Computed values

| Crystal | Space group | Method | Remark | Result |
|---|---|---|---|---|
| Fe2 Mn2 Ni1 Pd1 Pt2 | C2/m | HSE06 | another spin order may be lower | net moment per formula unit 16.29 μB |
| Au1 Nb4 | R-3m | r2SCAN | the magnetic order is undecided | magnetic moment 0.39 μB per formula unit |
| CuNi3O4 | I4/mmm | r2SCAN | - | magnetic moment per formula unit 0.00 μB |
| Ti3AuO | Pm-3m | PBE | - | total magnetic moment per formula unit 1.15 μB |
| O16 Ti1 Zr7 | P1 | r2SCAN | - | magnetic moment 0.00 μB/formula unit |
| Li1 Mn2 O10 P2 | P1 | r2SCAN+U | - | total magnetic moment 5.00 μB per formula unit |
| stannite-type Cu₂CdSnSe₄ | - | r2SCAN+rVV10 | - | magnetic moment per formula unit 0.00 μB |
| BeGa2GeN4 | I-42m | r2SCAN | - | magnetic moment 0.00 μB/formula unit |
| Al1 Bi2 Ga1 | I-42d | LDA | - | net moment per formula unit 0.00 μB |
| Mg15 S32 Sn1 Zn16 | I-4m2 | r2SCANh | - | total magnetic moment 0.00 μB per formula unit |
| Mn1 O3 Rb3 | P-1 | r2SCAN | - | magnetic moment 0.00 μB per formula unit |
| Al1 Ga2 Ni3 | P-6m2 | r2SCAN | - | total spin moment per formula unit 0.00 μB |
| Ca2 O6 Ru1 Y1 | C2/m | PBEsol | not the ground state | total magnetic moment 2.98 μB/formula unit |
| Br2 F1 K1 V1 | Pnma | r2SCAN | - | net moment per formula unit 0.00 μB |
| Ni4Rh | I4/m | r2SCAN | - | total magnetic moment 3.90 μB/formula unit |
| O24 P6 Sn1 W3 | P1 | r2SCAN+U | - | total spin moment 4.00 μB/formula unit |
| Ti2Mn2Ir2AlGe | P-4m2 | PBEsol | another spin order may be lower | total magnetic moment per formula unit 0.7 μB |
| K1 N1 O1 | P-1 | r2SCAN | - | total spin moment per formula unit 0.00 μB |
| Pt1 Te4 V1 | P2/m | LDA | other calculations of this phase find no net moment | net magnetic moment 1.54 μB/formula unit |
| N2 O1 Zr2 | C2/m | r2SCAN+rVV10 | - | magnetic moment per formula unit 0.00 μB |
| Ba6 O7 Sr1 | R-3 | r2SCAN | - | net moment 0.00 μB/formula unit |
| Cl9 K1 Nb2 | P6₃/mmc | r2SCAN+rVV10 | - | total spin moment 0.00 μB/formula unit |
| Mn1 O6 Sr2 Zr1 | Fm-3m | WC | not the ground state | net moment 3.0 μB/formula unit |
| westerveldite (FeAs) | - | PBE | - | total magnetic moment per formula unit 0.00 μB |
| KF | Fm-3m | HSE06 | - | magnetic moment 0.00 μB per formula unit |
| Al1 Ga1 Mg1 Te4 | I-4 | r2SCAN+rVV10 | - | net moment per formula unit 0.00 μB |
| Fe2 O6 Sb1 | P4₂/mnm | r2SCAN+U | - | total spin moment 0.00 μB per formula unit |
| haydeeite (Cu₃Mg(OH)₆Cl₂) | - | r2SCAN+rVV10 | - | net moment per formula unit 3.00 μB |
| FeScGeSe5 | Cmc21 | r2SCAN+rVV10 | - | total magnetic moment 0.00 μB per formula unit |
| Rb2MgMnF6 | P4/mmm | PBEsol | not the ground state | total magnetic moment 5.0 μB per formula unit |
| K2 N12 Zn1 | I-42m | r2SCAN | - | magnetic moment 0.00 μB/formula unit |
| Zr2AsTe | P63/mmc | r2SCAN | - | total spin moment per formula unit 0.00 μB |